BeZnS2 [P3m1], -3% uniaxial strain along [1-100]; DFT (r2SCAN); average Poisson strain: 0.773 %
tetragonal zinc cyanamide [No. 122], uniaxial strain ε = -1% along [110]; DFT (r2SCAN); average Poisson strain: 0.201 %
rhombohedral InGa₆N₇ [No. 160], uniaxial strain ε = -0.5% along [11̄00]; DFT (r2SCAN); average Poisson strain: 0.130 %
tetragonal ordered Ta₀.₅Nb₀.₅MnNi₂ [No. 123], uniaxial strain ε = -0.5% along [001]; DFT (r2SCAN); average Poisson strain: 0.196 %